DFT results

BaSnV<sub>2</sub>O<sub>8</sub> in C2/m
functional: DFT (r2SCAN)
energy above hull: 0.0 meV/atom
cohesive energy: 5.72 eV/atom
density: 4.24 g/cm³
formation energy with spin-orbit coupling: -2.605 eV/atom

AgCuSO4 in I-4
functional: DFT (r2SCAN)
energy above hull: 104 meV/atom
cohesive energy: 3.95 eV/atom
density: 4.76 g/cm³

gamma-silver sulfoiodide
functional: DFT (r2SCAN)
energy above hull: 31 meV/atom
cohesive energy: 2.73 eV/atom
density: 6.78 g/cm³
formation energy with spin-orbit coupling: -0.162 eV/atom
experimental value: Ag3SI (β, Pm-3m): density 6.86 g/cm³ (single crystal, measured density)

Rb<sub>2</sub>AgCuCl<sub>4</sub> in Fddd
functional: r²SCAN+rVV10
energy above hull: 66 meV/atom
cohesive energy: 3.19 eV/atom
density: 3.62 g/cm³

K<sub>4</sub>SnS<sub>4</sub> in P4<sub>2</sub>/nmc
functional: r²SCAN+rVV10
energy above hull: 11 meV/atom
cohesive energy: 3.40 eV/atom
density: 2.45 g/cm³
formation energy with spin-orbit coupling: -1.237 eV/atom

C<sub>10</sub>H<sub>6</sub>N<sub>4</sub>O<sub>4</sub>S<sub>2</sub> in P2<sub>1</sub>/c
functional: r²SCAN+rVV10
energy above hull: 475 meV/atom
cohesive energy: 4.93 eV/atom
density: 1.86 g/cm³

RbCoTeO<sub>6</sub> in P312
functional: r²SCAN+U
energy above hull: 104 meV/atom
density: 4.36 g/cm³
formation energy with spin-orbit coupling: -1.117 eV/atom

KSr<sub>2</sub>NpBr<sub>8</sub> in P2/m
functional: r²SCAN+rVV10
energy above hull: 81 meV/atom
cohesive energy: 3.92 eV/atom
density: 4.06 g/cm³
formation energy with spin-orbit coupling: -2.102 eV/atom

CsBe<sub>2</sub>AcF<sub>8</sub> in R-3
functional: DFT (r2SCAN)
energy above hull: 74 meV/atom
cohesive energy: 5.32 eV/atom
density: 4.39 g/cm³
formation energy with spin-orbit coupling: -3.746 eV/atom

MnPoI<sub>6</sub> in P-31m
functional: r²SCAN+U+rVV10
energy above hull: 34 meV/atom
density: 5.22 g/cm³
formation energy with spin-orbit coupling: -0.374 eV/atom

LiAu(IO3)4 in P-1
functional: r²SCAN+rVV10
energy above hull: 0.0 meV/atom
cohesive energy: 3.01 eV/atom
density: 5.66 g/cm³
formation energy with spin-orbit coupling: -0.477 eV/atom

K<sub>2</sub>Ti(OH)<sub>6</sub> in R-3
functional: r²SCAN+rVV10
energy above hull: 61 meV/atom
cohesive energy: 4.22 eV/atom
density: 2.28 g/cm³

CsCdRhF6 in Imma
functional: DFT (r2SCAN)
energy above hull: 1 meV/atom
cohesive energy: 3.73 eV/atom
density: 4.84 g/cm³

WMo<sub>3</sub>Te<sub>4</sub>Se<sub>4</sub> in P3m1
functional: r²SCAN+rVV10
energy above hull: 52 meV/atom
cohesive energy: 4.38 eV/atom
density: 7.80 g/cm³
formation energy with spin-orbit coupling: -0.433 eV/atom

Cs4InAsCl12 in P4/mmm, tetragonal
functional: r²SCAN+rVV10
energy above hull: 0.0 meV/atom
cohesive energy: 3.06 eV/atom
density: 3.59 g/cm³

CsTlAgBr<sub>3</sub> in P2<sub>1</sub>/m
functional: r²SCAN+rVV10
energy above hull: 63 meV/atom
cohesive energy: 2.89 eV/atom
density: 5.06 g/cm³
formation energy with spin-orbit coupling: -1.064 eV/atom

C14H14N2O2S in P-1
functional: r²SCAN+rVV10
energy above hull: 237 meV/atom
cohesive energy: 4.92 eV/atom
density: 1.46 g/cm³

CsTiI3 in C2/c
functional: r²SCAN+U+rVV10
energy above hull: 0.0 meV/atom
density: 4.68 g/cm³
formation energy with spin-orbit coupling: -1.349 eV/atom

RbGd(SeO<sub>4</sub>)<sub>2</sub> in C2/m
functional: DFT (r2SCAN)
energy above hull: 0.0 meV/atom
cohesive energy: 4.37 eV/atom
density: 3.91 g/cm³

LiRuCl<sub>2</sub>F<sub>4</sub> in P-42<sub>1</sub>m
functional: r²SCAN+rVV10
energy above hull: 1 meV/atom
cohesive energy: 3.76 eV/atom
density: 3.58 g/cm³

CuMg(SeO<sub>4</sub>)<sub>2</sub> in P2<sub>1</sub>/c
functional: r²SCAN+U
energy above hull: 0.0 meV/atom
density: 4.12 g/cm³

Ba<sub>7</sub>SiO<sub>4</sub>(BO<sub>3</sub>)<sub>3</sub>Br in P6<sub>3</sub>mc
functional: DFT (r2SCAN)
energy above hull: 4 meV/atom
cohesive energy: 6.10 eV/atom
density: 5.30 g/cm³

Rb<sub>2</sub>BiCu<sub>3</sub>F<sub>12</sub> in C2/m
functional: r²SCAN+U
energy above hull: 30 meV/atom
density: 4.90 g/cm³
formation energy with spin-orbit coupling: -2.237 eV/atom

LiNO3·3H2O in Cmcm, no. 63
functional: r²SCAN+rVV10
energy above hull: 1 meV/atom
cohesive energy: 3.75 eV/atom
density: 1.69 g/cm³
experimental value: density 1550 kg/m³

Na2MnSe2S in C2/m
functional: DFT (r2SCAN)
energy above hull: 30 meV/atom
cohesive energy: 3.25 eV/atom
density: 3.88 g/cm³

C<sub>10</sub>H<sub>15</sub>NO in P2<sub>1</sub>
functional: r²SCAN+rVV10
energy above hull: 213 meV/atom
cohesive energy: 4.52 eV/atom
density: 1.28 g/cm³

K<sub>3</sub>La<sub>2</sub>SmS<sub>6</sub> in C2/m
functional: r²SCAN+rVV10
remark: 4f levels left out
energy above hull: 2 meV/atom
density: 3.65 g/cm³

GeSiON<sub>2</sub> in P2<sub>1</sub>
functional: DFT (r2SCAN)
energy above hull: 50 meV/atom
cohesive energy: 5.43 eV/atom
density: 3.75 g/cm³

BaCaAl<sub>4</sub>O<sub>8</sub> in Imm2
functional: DFT (r2SCAN)
energy above hull: 0.0 meV/atom
cohesive energy: 6.28 eV/atom
density: 3.73 g/cm³

In<sub>2</sub>Ga<sub>3</sub>P<sub>3</sub>S<sub>3</sub> in Pmm2
functional: DFT (r2SCAN)
energy above hull: 32 meV/atom
cohesive energy: 3.54 eV/atom
density: 4.09 g/cm³

Cs2NaPO4 in P21/m
functional: DFT (r2SCAN)
energy above hull: 0.0 meV/atom
cohesive energy: 4.53 eV/atom
density: 4.41 g/cm³

Rb<sub>2</sub>AgAlH<sub>6</sub> in I4/mmm
functional: DFT (r2SCAN)
energy above hull: 67 meV/atom
cohesive energy: 2.38 eV/atom
density: 3.65 g/cm³